orthorhombic ZrTiO₄ (zirconium titanate) in Pnc2, orthorhombic / DFT (PBEsol) / static dielectric constant 41.4; vs expt.: ZrTiO4 (Pbcn): static permittivity = 43.1 (ceramic, cation-disordered, at 8.25 GHz)
HgPt4S5 in C2/c / r2SCAN+rVV10 / static dielectric constant 14.8
trigonal Se (elemental selenium) in P3₁21, trigonal, +2% biaxial strain parallel to (0001), zero out-of-plane strain / PBE+D3(BJ) (remark: doubtful) / static dielectric constant 21.3; vs expt.: unstrained Se (trigonal, P3121): static permittivity = 8.5
monoclinic RbBeNbO₄ in P2₁, monoclinic / r2SCAN meta-GGA / static dielectric constant 8.3
ZrO2 in Pca21 / DFT (PBEsol) / static dielectric constant 25.9; vs expt.: ZrO2 (phase not stated): static permittivity = 25
monoclinic RbB₃O₅ (rubidium triborate) in C2, monoclinic / r2SCAN meta-GGA / static dielectric constant 4.8
tetragonal CsSeCN (caesium selenocyanate) in P4/nmm, tetragonal / r2SCAN+rVV10 / static dielectric constant 5.2
HfZrO₄ (hafnium zirconate) in P-4m2, tetragonal / r2SCAN meta-GGA / static dielectric constant 76.3; vs expt.: Hf0.5Zr0.5O2 (alloy, Pca21): static permittivity = 36 (10 nm film, 1 kHz, zero bias, oxygen-rich (10 s ozone dose), ferroelectric, small-signal capacitance)
In2O3 in P-3m1 / DFT (PBEsol) (remark: doubtful) / static dielectric constant 39.3
NaNi2S3 in R-3m / r2SCAN meta-GGA / static dielectric constant 18.2
lakargiite (calcium zirconium trioxide) / DFT (PBEsol) / static dielectric constant 40.7; vs expt.: static permittivity = 28 (perovskite, ceramic)
orthorhombic Li₂SiO₃ (dilithium metasilicate) in Cmc2₁, orthorhombic, -1.6% isotropic strain within the (100) plane / DFT-LDA / static dielectric constant 6.0; vs expt.: unstrained Li2SiO3 (Cmc21): static permittivity = 6.7 (1 kHz to 10 MHz)
orthorhombic Cd₂ZnS₃ in Imm2, orthorhombic, at a pressure of 3 GPa / r2SCAN+D4 / static dielectric constant 8.4
monoclinic Li₂CaMgCl₆ in C2/c, monoclinic / r2SCAN meta-GGA / static dielectric constant 6.5
trigonal CaH₂O₂ in P-3m1, trigonal, -0.75% isotropic strain within the (0001) plane / PBE+D3(BJ) / static dielectric constant 10.2
α-molybdenum(III) chloride in C2/m, monoclinic / PBE+U+D3 / static dielectric constant 4.8
cubic IrSI in F-43m, cubic / r2SCAN meta-GGA / static dielectric constant 8.9
OsAsP in Pmn21 / r2SCAN meta-GGA / static dielectric constant 28.4
C3Si in P-4m2, +2% biaxial strain in the (001) plane, other dimensions held / RPBE / static dielectric constant 8.8
rhombohedral MgZnO₂ in R3m, rhombohedral / DFT (PBE) / static dielectric constant 7.8
monoclinic Na₃SbO₄ (trisodium antimonate) in P2/c, monoclinic / r2SCAN+rVV10 / static dielectric constant 9.4
Li2SrTiO4 in I-42m / r2SCAN meta-GGA / static dielectric constant 9.6
hexagonal RbI (rubidium iodide) in P6₃/mmc, hexagonal, at 1 GPa, starting from the P63/mmc structure / DFT (PBE) / static dielectric constant 5.0; vs expt.: RbI (NaCl type, Fm-3m) at ambient pressure: static permittivity = 5
rhombohedral Pb₂TeSe in R-3m, rhombohedral / HSE06+D3 / static dielectric constant 146.1